Simulation summary

According to PBEsol, HfZrRuZn in I4/mmm has a unit cell volume of 275.1 Å³, a number of formula units Z of 4 and a volume per atom of 17.20 Å³.
At the r2SCAN level, La4Pd4Sr in I4/m, no. 87 shows a cell volume of 561.8 Å³ and a number of atoms in the cell of 18.
According to PET-OMAD-S+D3(BJ) (machine-learned potential), AsNaZn in P4/nmm, no. 129 has a volume of the unit cell of 112.6 Å³ and a number of atoms in the cell of 6.
According to r2SCAN, AgS3V in R3c, no. 161 has a cell volume V (hexagonal axes) of 567.9 Å³ and a number of formula units Z of 6.
At the PBEsol level, Zr4N5 in I4/m shows a cell volume (18 atoms) of 229.8 Å³.
According to r2SCAN, CrMnRuSi in Imm2, no. 44 has a cell volume of 103.2 Å³ and a number of formula units Z of 2.
According to PET-MAD-S 1.6 (machine-learned potential), Zn2TiO4 in Fd-3m has a unit cell volume of 600.4 Å³, a number of atoms in the cell of 56 and a volume per atom of 10.72 Å³.
According to r2SCAN, CuGe3 in R-3m, no. 166 has a cell volume (hexagonal axes, 96 atoms) of 1919 Å³.
At the PBEsol level, titania-II in Pbcn, no. 60 shows a unit-cell volume (12 atoms) of 122.0 Å³ and a volume per atom of 10.17 Å³.
At the HSE06 level, AuRh7 in Fm-3m, no. 225 shows a volume of the conventional unit cell (32 atoms) of 447.4 Å³ and a volume per atom of 13.98 Å³.
According to PBE+U, AgNi3O12V4 in C2/m, no. 12 has a unit-cell volume of 407.6 Å³, a number of formula units Z of 2 and a volume per atom of 10.19 Å³.
According to SG4, dimolybdenum phosphide (Mo2P) in I4/mcm, no. 140 has a unit-cell volume (Z = 4) of 165.4 Å³ and a volume per atom of 13.78 Å³.
According to r²SCAN+U, Cd2FeOCl5 in C2/m has a unit cell volume (36 atoms) of 958.3 Å³.
At the PBEsol level, InZn5 in P4/mmm, no. 123 shows a unit-cell volume (6 atoms) of 96.53 Å³.
At the MACE-MPA-0 (machine-learned potential) level, Bi2InO6Sc in R-3, no. 148 shows a unit cell volume (hexagonal axes) of 448.6 Å³ and a number of formula units Z of 3.
At the PET-OMat-S (machine-learned potential) level, Ni3Cu5In4 in P-3m1 shows a cell volume V (Z = 1) of 175.6 Å³.